{"formula": "C₆H₄BrNO₂Pb", "sg": "C2/c", "xc": "r2SCAN+rVV10", "VB1–VB2 splitting [eV]": 0.11}
{"formula": "CsKGa₂Cl₈", "sg": "R3̄", "xc": "r2SCAN+rVV10", "VB1–VB2 splitting [eV]": 0.00}
{"formula": "CICl₂F₃", "sg": "Cmce", "xc": "r2SCAN+rVV10", "VB1–VB2 splitting [eV]": 0.00}
{"formula": "C9H12N2O3", "sg": "P-1", "xc": "r2SCAN+rVV10", "VB1–VB2 splitting [eV]": 0.11}
{"formula": "RbAg2TaS4", "sg": "Ama2", "xc": "r2SCAN+rVV10", "VB1–VB2 splitting [eV]": 0.00}
{"formula": "LaThTaN₄", "sg": "I4mm", "xc": "r2SCAN", "VB1–VB2 splitting [eV]": 0.41}
{"formula": "BaGaPaO5", "sg": "C2/c", "xc": "r2SCAN", "VB1–VB2 splitting [eV]": 0.22}
{"formula": "Rb₄TlBr₅", "sg": "I4/m", "xc": "r2SCAN+rVV10", "VB1–VB2 splitting [eV]": 0.87}
{"formula": "orthorhombic LaGaO₃", "xc": "r2SCAN", "VB1–VB2 splitting [eV]": 0.00}
{"formula": "ZrIrBi", "sg": "F-43m", "xc": "r2SCAN", "VB1–VB2 splitting [eV]": 0.00}
{"formula": "C₂₂H₂₄N₄O₁₀", "sg": "P1̄", "xc": "r2SCAN+rVV10", "VB1–VB2 splitting [eV]": 0.31}
{"formula": "Cu₂CdSiSe₄", "sg": "I4̄2m", "xc": "r2SCAN", "VB1–VB2 splitting [eV]": 0.00}
{"formula": "AgInGa₂Cl₈", "sg": "P3̄", "xc": "r2SCAN+rVV10", "VB1–VB2 splitting [eV]": 0.00}
{"formula": "C₁₄H₁₇NO₃", "sg": "P1̄", "xc": "r2SCAN+rVV10", "VB1–VB2 splitting [eV]": 0.02}
{"formula": "C₄H₉Br₂NO₂Pb₂", "sg": "P1̄", "xc": "r2SCAN+rVV10", "VB1–VB2 splitting [eV]": 0.11}
{"formula": "Ba₂Cu₂S₃", "sg": "C2/m", "xc": "r2SCAN+rVV10", "VB1–VB2 splitting [eV]": 0.05}
{"formula": "C7H6N2S2", "sg": "P21/c", "xc": "r2SCAN+rVV10", "VB1–VB2 splitting [eV]": 0.10}
{"formula": "Ga₂GeBr₆Cl₂", "sg": "P3̄", "xc": "r2SCAN+rVV10", "VB1–VB2 splitting [eV]": 0.52}
{"formula": "SrYAuSe₃", "sg": "Cmcm", "xc": "r2SCAN+rVV10", "VB1–VB2 splitting [eV]": 0.02}
{"formula": "(NH₄)₂BeF₄", "sg": "Pnma", "xc": "r2SCAN+rVV10", "VB1–VB2 splitting [eV]": 0.00}
{"formula": "alluaudite-like Na₃In₂(PO₄)₃", "xc": "r2SCAN", "VB1–VB2 splitting [eV]": 0.00}
{"formula": "C₁₂H₁₀ClNO₂Ru", "sg": "P1̄", "xc": "r2SCAN+rVV10", "VB1–VB2 splitting [eV]": 0.00}
{"formula": "LiAg₂PS₄", "sg": "I4̄", "xc": "r2SCAN", "VB1–VB2 splitting [eV]": 0.58}
{"formula": "K3LiMg2Cl8", "sg": "P-3m1", "xc": "r2SCAN+rVV10", "VB1–VB2 splitting [eV]": 0.05}